Computed values

Calculations on Nb<sub>4</sub>AlC<sub>2</sub>As (#187) with MACE-MPA-0 (machine-learned potential) yield a lowest optical-branch frequency at the BZ center (negative for an imaginary mode) of 75.05 cm⁻¹.
With r2SCAN, we obtain for MgTi3Pd12 (P4/mmm) a bulk elastic modulus of 177 GPa.
With r2SCAN, we obtain for CoNiIr<sub>2</sub> (#12) a principal EFG component V<sub>zz</sub> at the Co site of -4.81 ×10²¹ V/m², a Co quadrupolar asymmetry parameter η<sub>Q</sub> of 0.66, a magnitude of the Co quadrupole coupling constant of 48.8 MHz, a highest nuclear quadrupole resonance frequency of cobalt of 9.98 MHz and a principal EFG component V<sub>zz</sub> at the Ni site of -1.49 ×10²¹ V/m².
Calculations on Ag<sub>2</sub>CdGeS<sub>2</sub>TeSe (#1) with MS2 (remark: doubtful: it includes the strain energy of another functional's geometry) yield an E<sub>mix</sub> (ref. Ag<sub>2</sub>CdGeS<sub>2</sub>Te<sub>2</sub> and Ag<sub>2</sub>CdGeS<sub>2</sub>Se<sub>2</sub>, both C2) of 2.794 meV per atom.
Calculations on Fe<sub>2</sub>Ni<sub>3</sub>Ir<sub>2</sub> (#12) with r2SCAN yield a mean atomic volume of 12.2 Å3/atom.
With r2SCAN shifted to the HSE06 gap, we obtain for RbBaBiO4 (I4mm) a n<sub>∞</sub> of 2.04, an electronic dielectric constant of 4.18, an index of refraction at 589 nm of 2.15, a long-wavelength birefringence of 0.097, an optical birefringence at 589 nm of 0.107 and a lowest photon energy with direct absorption coefficient α<sub>dir</sub> ≥ 1 μm⁻¹ of 2.87 eV.
With r2SCAN, we obtain for MnNiPt<sub>6</sub> (#123) a density of states at the Fermi level with spin-orbit coupling of 0.95 per eV per atom and a binding energy per atom relative to free atoms (SOC included) of 5.11 eV per atom.
Calculations on a neutral Te vacancy in LuAlTe3 (Pnnm) (Te-rich) with HSE06+D3 yield a formation energy E<sub>f</sub> of 3.17 eV.
With r2SCAN+DMFT at 600 K with a fixed double counting, paramagnetic, we obtain for ScCo<sub>6</sub>Ga<sub>6</sub> (#71) (double counting: fixed, bands: r2scan, kelvin: 600) a DMFT gap in the paramagnetic phase of 0.0 eV, a DMFT long-time local moment along one axis in the paramagnetic state, maximum over sites of 0.35 Bohr magnetons and a largest DMFT instantaneous on-site magnetic moment (z component) of 1.44 Bohr magnetons.
Calculations on NiPdF6 (R-3) with r2SCAN+U shifted to the HSE06 gap yield a n<sub>∞</sub> of 1.93, an electronic dielectric constant of 3.73, an index of refraction at 589 nm of 2.03, a long-wavelength birefringence of 0.043, an optical birefringence at 589 nm of 0.055 and an Abbe's number of 12.
Calculations on HfTi<sub>2</sub>Mn<sub>9</sub> (#12) with r2SCAN yield a minimum Mn–Mn interatomic distance of 2.40 angstrom, a d<sub>NN</sub>(Ti–Mn) of 2.78 angstrom and a d<sub>NN</sub>(Hf–Mn) of 2.86 angstrom.
With r2SCAN, we obtain for BaPdSi2 (Cmcm) a magnitude of the Pd quadrupole coupling constant of 61.8 MHz and a highest nuclear quadrupole resonance frequency of palladium of 17.1 MHz.
With PBEsol, we obtain for CdMg<sub>3</sub>ZnS<sub>2</sub>Te<sub>3</sub> (#8) (ε<sub>biax</sub> = -2.4% in the (001) plane) a lowest optical-branch frequency at the BZ center (negative for an imaginary mode) of 34.49 cm⁻¹.
With r2SCAN, we obtain for V<sub>5</sub>W<sub>4</sub>Rh (#123) an absorption cross section per unit volume of a small sphere in water from 400 to 700 nm of 11 μm²/μm³ and an absorption cross section per unit volume of a small sphere in water from 700 to 1350 nm of 3.3 μm²/μm³.
Calculations on CaCo2SiC (Cmcm) with r2SCAN yield a ħω_p of 3.69 eV, a Fermi velocity v<sub>F</sub> (rms) of 3.95 ×10⁵ m/s, an electrical resistivity times electron MFP of 15.1 ×10⁻¹⁶ Ω m², a ħω_p,min of 3.39 eV, a maximum Drude plasma frequency of 3.87 eV and a product of resistivity and electron mean free path along the most favourable axis of 13.0 ×10⁻¹⁶ Ω m².
With r2SCAN, we obtain for Sc<sub>6</sub>Cu<sub>5</sub>Ga (#65) a resistivity × MFP, worst axis of 14.9 ×10⁻¹⁶ Ω m².